Compound & Symmetry & Case & Functional & Remark & Result \\
\hline
Pb$_{2}$(SeO$_{4}$)F$_{2}$ & C2/c, no. 15 & electron carriers & r²SCAN with spin–orbit coupling & - & S at carrier concentration 1e+18 cm⁻³ and T = 300 K -571 μV/K; S at carrier concentration 1e+19 cm⁻³ and T = 300 K -374 μV/K; S at carrier concentration 1e+20 cm⁻³ and T = 300 K -192 μV/K; S at carrier concentration 1e+21 cm⁻³ and T = 300 K -87 μV/K \\
MgZnSn$_{2}$As$_{4}$ & I-4, no. 82 & electron carriers & HSE06 with spin–orbit coupling & - & S at carrier concentration 1e+18 cm⁻³ and T = 300 K -167 μV/K; S at carrier concentration 1e+19 cm⁻³ and T = 300 K -52 μV/K; S at carrier concentration 1e+20 cm⁻³ and T = 300 K -48 μV/K \\
BaZn$_{2}$P$_{2}$ & I4/mmm, no. 139 & electron carriers & r²SCAN with spin–orbit coupling & The undoped crystal's own electrons and holes change the coefficient by 10 μV/K or more up to 10¹⁸ per cm³ at 300 K, up to 10¹⁹ at 600 K and up to 10¹⁹ at 900 K, and the second set's often at heavier doping and lower temperature too. Those values hang on the gap, and on giving electrons and holes the same relaxation time. r2SCAN usually makes a gap too narrow. HSE06 gives these bands a gap of 0.53 eV & S at carrier concentration 1e+18 cm⁻³ and T = 300 K -242 μV/K; S at carrier concentration 1e+19 cm⁻³ and T = 300 K -177 μV/K; S at carrier concentration 1e+20 cm⁻³ and T = 300 K -51 μV/K \\
LaP$_{5}$ & P2$_{1}$/m, no. 11 & valence-band holes & r²SCAN with spin–orbit coupling & The undoped crystal's own electrons and holes change the coefficient by 10 μV/K or more up to 10¹⁸ per cm³ at 300 K, up to 10¹⁹ at 600 K and up to 10²⁰ at 900 K, and the second set's often at heavier doping and lower temperature too. Those values, of which some even have their sign reversed, hang on the gap, and on giving electrons and holes the same relaxation time. r2SCAN usually makes a gap too narrow. HSE06 gives these bands a gap of 0.61 eV & S at carrier concentration 1e+18 cm⁻³ and T = 300 K 488 μV/K; S at carrier concentration 1e+19 cm⁻³ and T = 300 K 305 μV/K; S at carrier concentration 1e+20 cm⁻³ and T = 300 K 140 μV/K; S at carrier concentration 1e+21 cm⁻³ and T = 300 K 38 μV/K \\
SrCa$_{5}$Se$_{6}$ & C2/m, no. 12 & electron carriers & r²SCAN with spin–orbit coupling & - & S at carrier concentration 1e+18 cm⁻³ and T = 300 K -495 μV/K; S at carrier concentration 1e+19 cm⁻³ and T = 300 K -299 μV/K; S at carrier concentration 1e+20 cm⁻³ and T = 300 K -124 μV/K; S at carrier concentration 1e+21 cm⁻³ and T = 300 K -29 μV/K \\
beta-CdUO$_{4}$ & - & valence-band holes & HSE06 with spin–orbit coupling & - & S at carrier concentration 1e+18 cm⁻³ and T = 300 K 767 μV/K; S at carrier concentration 1e+19 cm⁻³ and T = 300 K 568 μV/K; S at carrier concentration 1e+20 cm⁻³ and T = 300 K 371 μV/K; S at carrier concentration 1e+21 cm⁻³ and T = 300 K 181 μV/K \\
beta-NaCaAlF$_{6}$ & - & electron carriers & HSE06 with spin–orbit coupling & - & S at carrier concentration 1e+18 cm⁻³ and T = 300 K -422 μV/K; S at carrier concentration 1e+19 cm⁻³ and T = 300 K -230 μV/K; S at carrier concentration 1e+20 cm⁻³ and T = 300 K -78 μV/K \\
Na$_{3}$TaF$_{8}$ & C2/c, no. 15 & electron carriers & r²SCAN with spin–orbit coupling & The electrons are so heavy that they may hop rather than move in bands, which the calculation assumes & S at carrier concentration 1e+18 cm⁻³ and T = 300 K -755 μV/K; S at carrier concentration 1e+19 cm⁻³ and T = 300 K -557 μV/K; S at carrier concentration 1e+20 cm⁻³ and T = 300 K -359 μV/K; S at carrier concentration 1e+21 cm⁻³ and T = 300 K -167 μV/K \\
Ba$_{3}$SnTeS$_{4}$ & Cmcm, no. 63 & valence-band holes & HSE06 with spin–orbit coupling & - & S at carrier concentration 1e+18 cm⁻³ and T = 300 K 585 μV/K; S at carrier concentration 1e+19 cm⁻³ and T = 300 K 391 μV/K; S at carrier concentration 1e+20 cm⁻³ and T = 300 K 221 μV/K; S at carrier concentration 1e+21 cm⁻³ and T = 300 K 89 μV/K \\
Au$_{2}$SnF$_{8}$ & P-1, no. 2 & valence-band holes & r²SCAN with spin–orbit coupling & The undoped crystal's own electrons and holes change the coefficient by 10 μV/K or more up to 10¹⁸ per cm³ at 900 K, and the second set's often at heavier doping and lower temperature too. Those values hang on the gap, and on giving electrons and holes the same relaxation time. r2SCAN usually makes a gap too narrow. HSE06 gives these bands a gap of 3.03 eV; The holes are so heavy that they may hop rather than move in bands, which the calculation assumes & S at carrier concentration 1e+18 cm⁻³ and T = 300 K 831 μV/K; S at carrier concentration 1e+19 cm⁻³ and T = 300 K 632 μV/K; S at carrier concentration 1e+20 cm⁻³ and T = 300 K 434 μV/K; S at carrier concentration 1e+21 cm⁻³ and T = 300 K 234 μV/K \\
Ba$_{2}$CdB$_{6}$O$_{12}$ & R-3, no. 148 & valence-band holes & HSE06 with spin–orbit coupling & - & S at carrier concentration 1e+18 cm⁻³ and T = 300 K 725 μV/K; S at carrier concentration 1e+19 cm⁻³ and T = 300 K 527 μV/K; S at carrier concentration 1e+20 cm⁻³ and T = 300 K 329 μV/K; S at carrier concentration 1e+21 cm⁻³ and T = 300 K 134 μV/K \\
orthorhombic BaNiO₂ & Cmcm, No. 63 & n-type conduction & r²SCAN+U with spin–orbit coupling & - & S at carrier concentration 1e+18 cm⁻³ and T = 300 K -614 μV/K; S at carrier concentration 1e+19 cm⁻³ and T = 300 K -419 μV/K; S at carrier concentration 1e+20 cm⁻³ and T = 300 K -253 μV/K; S at carrier concentration 1e+21 cm⁻³ and T = 300 K -149 μV/K \\
BiGaO$_{2}$S & P4mm, no. 99 & electron carriers & r²SCAN with spin–orbit coupling & - & S at carrier concentration 1e+18 cm⁻³ and T = 300 K -355 μV/K; S at carrier concentration 1e+19 cm⁻³ and T = 300 K -169 μV/K; S at carrier concentration 1e+20 cm⁻³ and T = 300 K -48 μV/K \\
rock-salt CsF & Fm-3m & holes & r²SCAN with spin–orbit coupling & - & S at carrier concentration 1e+18 cm⁻³ and T = 300 K 756 μV/K; S at carrier concentration 1e+19 cm⁻³ and T = 300 K 558 μV/K; S at carrier concentration 1e+20 cm⁻³ and T = 300 K 361 μV/K; S at carrier concentration 1e+21 cm⁻³ and T = 300 K 175 μV/K \\
CaAl2O4 & P21/m & holes & HSE06 with spin–orbit coupling & - & S at carrier concentration 1e+18 cm⁻³ and T = 300 K 590 μV/K; S at carrier concentration 1e+19 cm⁻³ and T = 300 K 392 μV/K; S at carrier concentration 1e+20 cm⁻³ and T = 300 K 194 μV/K; S at carrier concentration 1e+21 cm⁻³ and T = 300 K 45 μV/K \\
delafossite AgScO$_{2}$ & R-3m, no. 166 & electron carriers & r²SCAN with spin–orbit coupling & - & S at carrier concentration 1e+18 cm⁻³ and T = 300 K -463 μV/K; S at carrier concentration 1e+19 cm⁻³ and T = 300 K -268 μV/K; S at carrier concentration 1e+20 cm⁻³ and T = 300 K -103 μV/K; S at carrier concentration 1e+21 cm⁻³ and T = 300 K -27 μV/K \\
keatite (SiO$_{2}$) & - & electron carriers & HSE06 with spin–orbit coupling & - & S at carrier concentration 1e+18 cm⁻³ and T = 300 K -410 μV/K; S at carrier concentration 1e+19 cm⁻³ and T = 300 K -218 μV/K; S at carrier concentration 1e+20 cm⁻³ and T = 300 K -70 μV/K \\
chalcopyrite AgAlSe$_{2}$ & - & valence-band holes & HSE06 with spin–orbit coupling & - & S at carrier concentration 1e+18 cm⁻³ and T = 300 K 537 μV/K; S at carrier concentration 1e+19 cm⁻³ and T = 300 K 345 μV/K; S at carrier concentration 1e+20 cm⁻³ and T = 300 K 192 μV/K; S at carrier concentration 1e+21 cm⁻³ and T = 300 K 96 μV/K \\
NaAuF$_{4}$ & I4/mcm, no. 140 & electron carriers & HSE06 with spin–orbit coupling & - & S at carrier concentration 1e+18 cm⁻³ and T = 300 K -747 μV/K; S at carrier concentration 1e+19 cm⁻³ and T = 300 K -549 μV/K; S at carrier concentration 1e+20 cm⁻³ and T = 300 K -351 μV/K; S at carrier concentration 1e+21 cm⁻³ and T = 300 K -157 μV/K \\
Ba$_{3}$Si$_{6}$O$_{9}$N$_{4}$ & P3, no. 143 & electron carriers & r²SCAN with spin–orbit coupling & - & S at carrier concentration 1e+18 cm⁻³ and T = 300 K -390 μV/K; S at carrier concentration 1e+19 cm⁻³ and T = 300 K -200 μV/K; S at carrier concentration 1e+20 cm⁻³ and T = 300 K -63 μV/K \\
Li$_{4}$Sr$_{3}$Si$_{2}$N$_{6}$ & C2/m, no. 12 & electron carriers & HSE06 with spin–orbit coupling & - & S at carrier concentration 1e+18 cm⁻³ and T = 300 K -514 μV/K; S at carrier concentration 1e+19 cm⁻³ and T = 300 K -317 μV/K; S at carrier concentration 1e+20 cm⁻³ and T = 300 K -133 μV/K; S at carrier concentration 1e+21 cm⁻³ and T = 300 K -31 μV/K \\
Ba$_{2}$SmNbO$_{6}$ & Fm-3m, no. 225 & electron carriers & r²SCAN with spin–orbit coupling & - & S at carrier concentration 1e+18 cm⁻³ and T = 300 K -668 μV/K; S at carrier concentration 1e+19 cm⁻³ and T = 300 K -470 μV/K; S at carrier concentration 1e+20 cm⁻³ and T = 300 K -273 μV/K; S at carrier concentration 1e+21 cm⁻³ and T = 300 K -88 μV/K \\
LuAlO$_{3}$ & I4/mcm, no. 140 & valence-band holes & r²SCAN with spin–orbit coupling & - & S at carrier concentration 1e+18 cm⁻³ and T = 300 K 796 μV/K; S at carrier concentration 1e+19 cm⁻³ and T = 300 K 597 μV/K; S at carrier concentration 1e+20 cm⁻³ and T = 300 K 400 μV/K; S at carrier concentration 1e+21 cm⁻³ and T = 300 K 207 μV/K \\
DyAsS & Pnma, no. 62 & valence-band holes & r²SCAN with spin–orbit coupling & The undoped crystal's own electrons and holes change the coefficient by 10 μV/K or more up to 10¹⁹ per cm³ at 300 K, up to 10¹⁹ at 600 K and up to 10²⁰ at 900 K, and the second set's often at heavier doping and lower temperature too. Those values, of which some even have their sign reversed, hang on the gap, and on giving electrons and holes the same relaxation time. r2SCAN usually makes a gap too narrow. In the DFT code and without spin-orbit coupling, HSE06 gives these bands a gap of 0.03 eV & S at carrier concentration 1e+18 cm⁻³ and T = 300 K -55 μV/K; S at carrier concentration 1e+19 cm⁻³ and T = 300 K 119 μV/K; S at carrier concentration 1e+20 cm⁻³ and T = 300 K 19 μV/K \\